First-principles data

We ran HSE03 on La2SbSe (C2/m, No. 12) and found that its volume of the conventional unit cell (Z = 2) is 253.3 Å³ and its volume per atom is 31.66 Å³.
We ran r²SCAN+U on Sr2FeHfO6 (P4/mmm, No. 123) and found that its unit cell volume (Z = 1) is 127.7 Å³.
When RuCoNi2Ge4 (Pm, No. 6) is calculated with MACE-MPA-0 (machine-learned potential), the unit cell volume (16 atoms) is 224.9 Å³ and the volume per atom is 14.05 Å³.
We ran r2SCAN meta-GGA on SrPb2F6 (P-3m1) and found that its volume of the unit cell is 152.4 Å³ and its number of formula units Z is 1.
When K3Fe2Si2O8 (P-4) is calculated with GGA-PBE, the unit-cell volume is 241.3 Å³ and the number of atoms in the cell is 15.
We ran r2SCAN meta-GGA on Ag5Si3 (C2/m) and found that its cell volume V is 277.0 Å³, its number of formula units Z is 2 and its volume per atom is 17.31 Å³.
When Pd6AuCd (P-6m2, No. 187) is calculated with r2SCAN meta-GGA, the cell volume V (8 atoms) is 125.8 Å³.
We ran r2SCAN meta-GGA on beta-Ga2O3 and found that its volume of the unit cell is 210.1 Å³ and its number of atoms in the cell is 20.